First-principles data

Task: estimate the DFT (LDA) result for NiPtCuAl3 intermetallic (No. 25) (under 7.5 GPa pressure).
Answer: density of states within about 0.2 eV of the Fermi energy 0.413 states/eV per atom

Task: estimate the hybrid DFT (HSE06) result for a (001) slab of Fe2Co3Ni4 intermetallic (No. 12) (film thickness 10.5 Å).
Answer: density of states within about 0.2 eV of the Fermi energy 0.322 states/eV per atom, spin polarization near the Fermi level -15.72 % and largest local magnetic moment (spin contribution) 3.394 Bohr magnetons

Q: What does r2SCAN+SOC give for ordered Cu4Sn0.5Ge0.5 (No. 89) (uniaxial strain ε = -0.5% along [110])?
A: The density of states within about 0.2 eV of the Fermi energy is 0.239 states/eV per atom, the energy difference ΔE with respect to the unstrained lattice is 0.128 meV atom⁻¹ and the axial stress under uniaxial loading (tensile positive) is -0.560 GPa.

Task: estimate the DFT (PBEsol) result for Ta3Cd intermetallic (No. 65).
Answer: density of states within about 0.2 eV of the Fermi energy 0.917 states/eV per atom, Fermi velocity averaged over the Fermi surface 3.947 10⁵ m/s, isotropic shear modulus μ (Hill approximation) 54.19 GPa, VRH Young's modulus 146.8 GPa, VRH Poisson's ratio 0.355 and aggregate compressional wave velocity V_P 4.001 km/s

Q: What does DFT (LDA) give for RuCoIr6 intermetallic (No. 123) (under 5 GPa pressure)?
A: The density of states within about 0.2 eV of the Fermi energy is 1.120 states/eV per atom.

Task: estimate the OFR2 result for TaRhCoCu (F-43m).
Answer: density of states within about 0.2 eV of the Fermi energy 0.291 states/eV per atom and Fermi velocity averaged over the Fermi surface 4.066 10⁵ m/s

Q: What does vdW-DF-cx give for Zr3SSe3Te2 (No. 156) (biaxially strained by +2.4% in the (0001) plane)?
A: The density of states within about 0.2 eV of the Fermi energy is 0.225 states/eV per atom, the energy difference ΔE with respect to the unstrained lattice is 9.494 meV atom⁻¹ and the mean biaxial stress (tension positive) is 2.533 GPa.

Q: What does DFT (LDA) give for a (0001) slab of Ru2Co intermetallic (No. 164) (film thickness 18.9 Å)?
A: The density of states within about 0.2 eV of the Fermi energy is 1.440 states/eV per atom, the spin polarization near the Fermi level is -1.31 % and the largest local magnetic moment (spin contribution) is 0.649 Bohr magnetons.

Task: estimate the HSE06+D3(BJ) result for 1T-niobium ditelluride (No. 164) (under 0.5 GPa pressure).
Answer: density of states within about 0.2 eV of the Fermi energy 0.489 states/eV per atom and Fermi velocity averaged over the Fermi surface 5.939 10⁵ m/s

Q: What does DFT (PBEsol) give for MoRh intermetallic (No. 187)?
A: The density of states within about 0.2 eV of the Fermi energy is 0.918 states/eV per atom, the Fermi velocity averaged over the Fermi surface is 4.912 10⁵ m/s, the unscreened plasma energy averaged over polarisation directions is 7.009 eV, the in-plane Drude plasma frequency is 7.246 eV, the bare c-axis plasma frequency ω_p,c is 6.507 eV and the product of resistivity and electron mean free path, averaged over directions is 5.835 10⁻¹⁶ Ω m².

Q: What does r2SCAN+SOC give for Nb2WMoC4 (Cm)?
A: The density of states within about 0.2 eV of the Fermi energy is 0.497 states/eV per atom.

Q: What does DFT (r2SCAN) give for MnTeS2 (No. 166) (biaxially strained by -1% in the (0001) plane)?
A: The density of states within about 0.2 eV of the Fermi energy is 0.533 states/eV per atom, the Fermi velocity averaged over the Fermi surface is 5.070 10⁵ m/s, the spin polarization near the Fermi level is 51.69 % and the largest local magnetic moment (spin contribution) is 3.993 Bohr magnetons.

Task: estimate the vdW-DF3-opt2 result for Zr3Zn (I4/mmm).
Answer: density of states within about 0.2 eV of the Fermi energy 0.713 states/eV per atom and Fermi velocity averaged over the Fermi surface 3.285 10⁵ m/s

Task: estimate the hybrid DFT (HSE06) result for Ca2LaPt2PdGa3 (Amm2).
Answer: density of states within about 0.2 eV of the Fermi energy 0.409 states/eV per atom

Task: estimate the r2SCAN+SOC result for SnFe3Ge2 (P6/mmm) (-1.5% uniaxial strain along [11-20]).
Answer: density of states within about 0.2 eV of the Fermi energy 0.530 states/eV per atom, largest local magnetic moment (spin contribution) 2.355 Bohr magnetons and largest orbital moment magnitude on any atom 0.055 Bohr magnetons

Task: estimate the DFT (LDA) result for MnFe3PdCo5 intermetallic (No. 25) (remark: doubtful).
Answer: density of states within about 0.2 eV of the Fermi energy 1.578 states/eV per atom, spin polarization near the Fermi level -8.40 % and largest local magnetic moment (spin contribution) 2.292 Bohr magnetons

Q: What does r2SCAN-L give for Cu3Pt intermetallic (No. 139)?
A: The density of states within about 0.2 eV of the Fermi energy is 0.335 states/eV per atom and the Fermi velocity averaged over the Fermi surface is 7.376 10⁵ m/s.

Q: What does DFT (LDA) give for ordered AuCd0.5Zn0.5 (No. 123)?
A: The density of states within about 0.2 eV of the Fermi energy is 0.248 states/eV per atom and the Fermi velocity averaged over the Fermi surface is 11.59 10⁵ m/s.

Task: estimate the DFT (PBEsol) result for a (100) film of BaAg3In intermetallic (approx. thickness 8 Å, Zn instead of the outermost Ag).
Answer: density of states within about 0.2 eV of the Fermi energy 0.742 states/eV per atom

Q: What does PBEsol+SOC give for VCo3Al2 intermetallic (No. 123) (using the VCo3Ga2 cell parameters)?
A: The density of states within about 0.2 eV of the Fermi energy is 0.665 states/eV per atom.

Q: What does DFT (r2SCAN) give for C49 hafnium digermanide (uniaxial strain ε = -3% along [100])?
A: The density of states within about 0.2 eV of the Fermi energy is 0.269 states/eV per atom, the energy difference ΔE with respect to the unstrained lattice is 8.937 meV atom⁻¹ and the axial stress under uniaxial loading (tensile positive) is -5.494 GPa.

Task: estimate the DFT (PBEsol) result for Mg2Co3Ga intermetallic (No. 166) (biaxially strained by +2% in the (0001) plane).
Answer: density of states within about 0.2 eV of the Fermi energy 0.969 states/eV per atom, spin polarization near the Fermi level -58.72 %, largest local magnetic moment (spin contribution) 1.247 Bohr magnetons, energy difference ΔE with respect to the unstrained lattice 8.541 meV atom⁻¹ and mean biaxial stress (tension positive) 4.747 GPa

Q: What does r2SCAN+D3(BJ) give for a (10-10) slab of scandium zinc silicide Sc4Zn3Si (No. 166) (film thickness 6.7 Å)?
A: The density of states within about 0.2 eV of the Fermi energy is 0.792 states/eV per atom.

Q: What does DFT (LDA) give for Co3Ni intermetallic (No. 221) (under 8 GPa pressure)?
A: The density of states within about 0.2 eV of the Fermi energy is 1.060 states/eV per atom, the Fermi velocity averaged over the Fermi surface is 2.958 10⁵ m/s, the spin polarization near the Fermi level is -71.28 % and the largest local magnetic moment (spin contribution) is 1.666 Bohr magnetons.

Task: estimate the HSEsol result for Nb6CP2(110) (No. 12) (film thickness 6.3 Å).
Answer: density of states within about 0.2 eV of the Fermi energy 0.447 states/eV per atom

Task: estimate the DFT (r2SCAN) result for the barium hafnium arsenide BaHfAs2 (No. 166).
Answer: density of states within about 0.2 eV of the Fermi energy 0.127 states/eV per atom

Q: What does r2SCAN+SOC give for ordered Ta0.5Nb0.5Mn (No. 123) (using the HfNbMn2 cell parameters)?
A: The density of states within about 0.2 eV of the Fermi energy is 0.268 states/eV per atom.

Task: estimate the r2SCAN-L result for ordered SnS0.5Se0.5Te (No. 156) (biaxially strained by -1% in the (0001) plane).
Answer: density of states within about 0.2 eV of the Fermi energy 0.213 states/eV per atom

Q: What does r2SCAN+rVV10 give for a (010) slab of NbW intermetallic (No. 65) (film thickness 6.8 Å)?
A: The density of states within about 0.2 eV of the Fermi energy is 0.930 states/eV per atom.

Q: What does LDA (VWN) give for ordered YRuGe0.5Si0.5 (No. 99) (under 4 GPa pressure)?
A: The density of states within about 0.2 eV of the Fermi energy is 0.712 states/eV per atom.

Q: What does DFT (LDA) give for WRh3Al4 (Pmmm)?
A: The density of states within about 0.2 eV of the Fermi energy is 0.359 states/eV per atom.

Task: estimate the DFT (PBEsol) result for the (10-10) surface of La3PdSn3Ge2 (P-62m) (13.2 Å film) (remark: doubtful: the cells may differ in a second way, such as a distortion that only some of them made, so their differences needn't come from the stated change).
Answer: density of states within about 0.2 eV of the Fermi energy 0.508 states/eV per atom